compound & symmetry & theory & remark & result \\
\hline
KBO2 & I-42d & r2SCAN & - & unit-cell volume 160.0 Å³; number of atoms in the cell 16 \\
ZrHfGeSiO$_{8}$ & Pmmm & r2SCAN & - & unit cell volume 129.7 Å³; number of atoms in the cell 12 \\
Al4Se3S & P3m1 & r2SCAN+D4 & - & unit cell volume 194.4 Å³; number of formula units Z 1 \\
PdNiIn$_{2}$ & Fm$\bar{3}$m & r2SCAN & - & volume of the conventional unit cell 262.1 Å³; number of formula units Z 4 \\
Y$_{2}$TiIr$_{3}$ & P4/mmm & LDA & - & cell volume V (Z = 1) 103.3 Å³ \\
ZrMnGe & I4/mmm & BEEF-vdW & - & unit cell volume (Z = 4) 198.8 Å³ \\
BaAg$_{2}$SiSe$_{2}$S$_{2}$ & Fmm2 & PET-OMat-S+D3(BJ) (machine-learned potential) & - & cell volume V (Z = 4) 767.8 Å³; volume per atom 24.00 Å³ \\
Y$_{2}$WMoSn$_{2}$C & Cm & PBEsol & - & volume of the unit cell 277.0 Å³; number of atoms in the cell 14; volume per atom 19.78 Å³ \\
AlCrO$_{3}$ & P6$_{3}$/mmc & HSE06 & - & cell volume 94.50 Å³; number of atoms in the cell 10; volume per atom 9.450 Å³ \\
CaAg$_{2}$In & I4/mmm & optB88-vdW & - & cell volume V 174.2 Å³; number of formula units Z 2 \\
Be$_{2}$ZnHgSe$_{4}$ & I$\bar{4}$ & WC & - & unit-cell volume 332.3 Å³; number of atoms in the cell 16; volume per atom 20.77 Å³ \\
Ag8SF6 & R-3 & r2SCAN & - & unit-cell volume (hexagonal axes, Z = 3) 716.4 Å³; volume per atom 15.92 Å³ \\
TiCr$_{2}$ & Fd$\bar{3}$m & PBEsol & - & volume of the conventional unit cell 311.5 Å³; number of formula units Z 8 \\
K$_{2}$Ag$_{2}$ZrTe$_{4}$ & C222 & r2SCAN+rVV10 & - & cell volume (18 atoms) 596.0 Å³ \\
Cs$_{2}$Sn$_{2}$BrCl$_{5}$ & I4/mmm & r2SCAN & - & unit cell volume 704.8 Å³; number of atoms in the cell 20 \\
Ga$_{2}$SeS & C2/m & LDA & - & cell volume V 357.8 Å³; number of atoms in the cell 16 \\
Sr2CaPtAsTe2 & P63/mmc & r2SCAN & - & volume of the unit cell (14 atoms) 411.9 Å³ \\
C$_{11}$H$_{15}$AuCl$_{2}$N$_{2}$O$_{2}$ & P1 & r2SCAN+D3(BJ)-ATM & - & conventional cell volume (Z = 1) 329.3 Å³ \\
FePdSb$_{6}$ & C2/m & PBE & - & unit-cell volume 805.1 Å³; number of formula units Z 4 \\
Sr2Au4AlSn3 & P-4m2 & r2SCAN & - & unit cell volume (Z = 1) 239.7 Å³ \\
LaNb7O19 & P321 & r2SCANh & - & unit-cell volume (54 atoms) 675.5 Å³ \\
LaNiGa$_{3}$ & I4mm & r2SCAN & - & unit cell volume 186.9 Å³; number of atoms in the cell 10 \\
Co$_{5}$Ga$_{3}$ & Cmmm & LDA & - & unit cell volume (Z = 2) 175.8 Å³ \\
CsCl-type HfRu & - & revPBE & - & cell volume 34.77 Å³; number of formula units Z 1 \\
InGaAl2O6 & Cm, no. 8 & MACE-MPA-0 (machine-learned potential) & - & unit-cell volume 223.2 Å³; number of formula units Z 2; volume per atom 11.16 Å³ \\
Ca$_{2}$GaSn & Amm2 & r2SCAN & - & conventional cell volume 226.5 Å³; number of formula units Z 2 \\
FeGa$_{4}$ & Im$\bar{3}$m & PBE & doubtful & conventional cell volume 172.0 Å³; number of atoms in the cell 10; volume per atom 17.20 Å³ \\
Mn$_{2}$F$_{3}$I & Cm & rVV10 & not the ground state & volume of the unit cell 260.4 Å³; number of formula units Z 2; volume per atom 21.70 Å³ \\
Cs3P7 & Cm & r2SCAN & - & unit cell volume 712.4 Å³; number of formula units Z 2; volume per atom 35.62 Å³ \\
Zn$_{2}$SeTe & P3m1 & r2SCAN & - & unit cell volume (4 atoms) 101.8 Å³ \\
AgCu$_{5}$P & P4/mmm & PET-OMat-S (machine-learned potential) & - & conventional cell volume 94.74 Å³; number of formula units Z 1 \\
WNi4 & I4/m & r2SCAN & - & unit-cell volume (Z = 2) 113.6 Å³ \\